When amorphous Ge–Te–Se–S (29 at.% Ge, 31 at.% Te, 16 at.% Se and 24 at.% S) is calculated with DFT (r2SCAN) (remark: a learned potential made the glass), the static dielectric constant is 13.427. We ran DFT (r2SCAN) on Al2AsSb [I-42d, No. 122] (remark: doubtful) and found that its average electron effective mass is 0.33 m₀. We ran MACE-MPA-0 (machine-learned potential) on Mn3Co4Zn intermetallic [R-3m, No. 166] and found that its stiffness matrix element C44 is 76.39 GPa, its Poisson's ratio from the Hill-averaged bulk and shear moduli is 0.272, its speed of sound (longitudinal, polycrystalline) is 5.873 km s⁻¹, its transverse acoustic velocity vT in polycrystalline form is 3.285 km s⁻¹ and its θD^el is 477.9 K. We ran DFT (r2SCAN) on the (100) surface of ZrV2O7 [Pa-3] and found that its surface energy is 0.52 J/m^2.